r2SCAN run on ZrV [Pm-3m] (remark: other calculations of this phase find no net moment) finished: magnetic moment per formula unit = 2.73 μB